| formula | space group | system | theory | remark | result |
|---|---|---|---|---|---|
| BaTeS3 | Pnma | P on S's site, site 8d at 0.12 0.51 0.84, in the growth that favours it most | r2SCAN+rVV10 with HSE06 band edges | - | formation energy with Fermi level at valence band top (charge +3) 0.60 eV; formation energy with Fermi level at valence band top (charge +2) 1.43 eV; formation energy with Fermi level at valence band top (charge +1) 2.43 eV; formation energy with Fermi level at valence band top (charge 0) 3.47 eV; formation energy with Fermi level at valence band top (charge -1) 4.89 eV |
| SmZrF7 | P21/c | - | DFT-r2SCAN | 4f levels left out | energy above hull 21 meV/atom; density 4.37 g/cm³ |
| Th2S3 | Pnma | - | B3LYP | - | calculated band gap 0.2 eV |
| CaMo₂O₇ | P2₁ | - | DFT-r2SCAN | - | elastic constant (C46) 1.6 GPa |
| HfCoAl₂ | Cmcm | (0 4 1) slab, spin polarization neglected | DFT-r2SCAN | - | surface energy 2.1 J/m2 |
| TiSnPtSe₆ | P312 | - | SCAN+rVV10 | - | volume 24 Å³/atom |
| Cs₂CeSnSe₄ | P2/m | - | DFT-HSE06 | - | calculated least direct gap 0.79 eV; calculated band gap with spin-orbit coupling 0.72 eV; calculated least direct gap with spin-orbit coupling 0.72 eV |
| Na₃Sr₂YbSb₂As | Amm2 | - | r2SCAN+rVV10 | - | field gradient Vzz (Sr) 4.46 ×10²¹ V/m²; field gradient's asymmetry (Sr) 0.21; quadrupole coupling size (Sr) 32.9 MHz; highest NQR line (Sr) 5.46 MHz; field gradient Vzz (Sb) -1.17 ×10²¹ V/m²; field gradient's asymmetry (Sb) 0.89 |
| germanium-antimony-selenium glass (26 at.% Ge, 30 at.% Sb and 44 at.% Se) | - | - | r2SCAN+rVV10 | a learned potential made the glass | density 5.17 g/cm³ |
| Cs2TbYS4 | P-3m1 | - | r2SCAN+rVV10 | - | electron effective mass 0.50 m_e |
| alpha-yttrium fluorosulfide | - | (1 0 1) slab, S-terminated, with F beneath, from the bulk band edges | DFT-r2SCAN | - | surface ionization energy 6.5 eV |
| BiTiAsO₅ | P1̄ | - | r2SCAN+rVV10 | - | hole density of states mass 3.4 m_e; effective density of valence states at 300 K 1.6e+20 per cm³; distance to the next valence band 0.64 eV |